Formula  Symmetry  System  Theory  Remark  Result
I-42d ZnGeAs2(110) on F-43m GaP(110)  -  -  hybrid DFT (HSE06)  not checked against measurements  valence band offset E$_{v}$(ZnGeAs$_{2}$) − E$_{v}$(GaP) 0.57 eV; conduction band offset E$_{c}$(ZnGeAs$_{2}$) − E$_{c}$(GaP) -0.60 eV
rhombohedral NaInS$_{2}$(10$\bar{1}$4)/cubic CaO(100)  -  -  r²SCAN+rVV10 with HSE06 band edges  -  valence band offset E$_{v}$(NaInS$_{2}$) − E$_{v}$(CaO) 0.378 eV; conduction band offset E$_{c}$(NaInS$_{2}$) − E$_{c}$(CaO) -2.13 eV
cubic YN(100)/orthorhombic Ag$_{2}$O$_{3}$(010)  -  -  r²SCAN+rVV10 with HSE06 band edges  -  valence band offset E$_{v}$(YN) − E$_{v}$(Ag$_{2}$O$_{3}$) 0.88 eV; conduction band offset E$_{c}$(YN) − E$_{c}$(Ag$_{2}$O$_{3}$) 0.24 eV
La$_{2}$Ag$_{2}$SiGa  P3m1, trigonal  -  DFT (r2SCAN)  -  volume 24.3 A^3/atom
Zn$_{6}$CuRhBa$_{2}$  Fm$\bar{3}$m, cubic  -  DFT (r2SCAN)  -  unscreened free-electron (Drude) plasma energy 2.44 eV; lowest plasmon energy ħω_pl 10.69 eV; solar absorptivity of the opaque material 51 %; light transmittance τ$_{v}$ of a 10 nm layer 26 %; average imaginary part of the interband relative permittivity (800–2500 nm) 22
Nb$_{2}$SiTe$_{4}$  P$\bar{1}$, triclinic  -  r²SCAN+rVV10  -  B/G ratio 1.46; longitudinal sound velocity 3.42 km/s; transverse sound velocity 2.05 km/s; mean acoustic wave velocity 2.26 km/s; Θ$_{D}$ 228 K; κ$_{L}$,min 0.48 W m-1 K-1
P4/mmm MnPt(101) on P3221 SiO2(10-10)  -  -  r²SCAN+rVV10  -  shortest distance across the interface 1.91 angstrom
C$_{9}$H$_{12}$CuN$_{4}$O$_{4}$  P$\bar{1}$, triclinic  -  r²SCAN+rVV10  -  E$_{form}$ -0.35 eV per atom
ScNbC  Pmmn  -  DFT (r2SCAN)  -  Nb quadrupolar coupling constant C$_{Q}$ (absolute value) 87.9 MHz; highest nuclear quadrupole resonance frequency of niobium 14.6 MHz; electric field gradient V$_{zz}$ at C -0.50 ×10²¹ V/m²; η of the EFG at C 0.52
Rb$_{2}$Al$_{2}$O$_{7}$H$_{6}$  Aea2, orthorhombic  -  DFT (r2SCAN)  -  m$_{e}$* along b 0.46 m_e; electron effective mass m$_{e}$* along the a direction 0.47 m_e; electron effective mass along [001] 0.47 m_e
TbFe6Ge6  Cmcm  -  DFT (r2SCAN)  -  M$_{tot}$ (excl. 4f) 0.00 μB per formula unit
BeZnSi$_{2}$N$_{4}$  I$\bar{4}$, tetragonal  hydrogen interstitial defect  r²SCAN with HSE06 band edges  -  ε(+/−) − E$_{v}$ 3.68 eV; E$_{c}$ − ε(+/−) 1.10 eV
Sn$_{4}$Al$_{2}$Fe$_{3}$  Cmcm, orthorhombic  -  PBEsol+DMFT at 600 K with a fixed double counting  -  minimum of the magnetic-ion character at the VBM and at the CBM (DMFT, 0 if gapless or if the gap is set by a wide band) 0.00 %
CdCu$_{4}$Er  F$\bar{4}$3m, cubic  -  DFT (r2SCAN)  -  imaginary part of the dielectric constant due to interband transitions at 0.5 eV 49; imaginary part of the dielectric constant due to interband transitions at 0.75 eV 39; imaginary part of the dielectric constant due to interband transitions at 1 eV 21; imaginary part of the dielectric constant due to interband transitions at 1.25 eV 29; imaginary part of the dielectric constant due to interband transitions at 1.5 eV 26; imaginary part of the dielectric constant due to interband transitions at 2 eV 27
Tl2SiCl6  Fm-3m  -  PET-OMat-S (machine-learned potential)  -  volume 27.4 A^3/atom
ordered In$_{0.125}$Ga$_{0.875}$Se$_{0.875}$S$_{0.125}$  P3m1, trigonal  +2% biaxial strain parallel to (0001)  r²SCAN+D3(BJ)  -  lattice constant a 3.838 angstrom; unit-cell parameter c 31.85 angstrom; crystal density 4.855 g cm⁻³; average distance from each atom to its closest neighbor 2.473 angstrom; shortest In nearest-neighbour distance 2.602 angstrom; d$_{max}$ from In to its first coordination shell 2.611 angstrom
WO$_{2}$Cl$_{2}$  Pmc2$_{1}$, orthorhombic  substitutional niobium impurity at the tungsten site  r²SCAN+rVV10 with HSE06 band edges  -  photoluminescence linewidth at 300 K for recombination of a conduction-band electron with the defect in charge state 0 0.68 eV
Cd$_{3}$CaF$_{4}$Cl$_{4}$  Pm, monoclinic  -  LC-ωPBE  -  calculated E$_{gap}$ 10.34 eV
Cs$_{2}$N$_{2}$O$_{5}$  Ima2, orthorhombic  -  hybrid DFT (HSE06)  -  calculated E$_{gap}$ 4.25 eV
Au$_{4}$Ag$_{3}$Pd$_{2}$  C2/m, monoclinic  -  DFT (r2SCAN)  -  imaginary part of the dielectric constant due to interband transitions at 0.5 eV 89; imaginary part of the dielectric constant due to interband transitions at 0.75 eV 42; imaginary part of the dielectric constant due to interband transitions at 1 eV 18; imaginary part of the dielectric constant due to interband transitions at 1.25 eV 14; imaginary part of the dielectric constant due to interband transitions at 1.5 eV 14; imaginary part of the dielectric constant due to interband transitions at 2 eV 12
Na6MnSe4  P63mc  -  hybrid DFT (HSE06)  -  ε$_{∞}$ 3.97; refractive index n 1.99; birefringence magnitude 0.030; normal-incidence reflectivity from ε$_{∞}$ 0.110; α$_{el}$ 31.8 Å³ per formula unit
AgCs$_{3}$Br$_{2}$  I4/mmm, tetragonal  -  DFT (PBEsol)  -  m$_{e}$* 0.41 m_e
lithiowodginite (Ta$_{3}$LiO$_{8}$)  -  native oxygen interstitial  r²SCAN with HSE06 band edges  -  ZPL (e⁻ capture at q = +1) 3.18 eV; relaxation energy for electron capture in charge state +1 1.42 eV; PL peak position for radiative electron capture by the +1 charge state 1.76 eV; photoluminescence linewidth at 300 K for recombination of a conduction-band electron with the defect in charge state +1 0.79 eV
monoclinic PuNa₃Br₇  Cm  -  r²SCAN+U  -  unsigned on-site spin magnetic moment (Pu, w/ SOC) 3.82 μ_B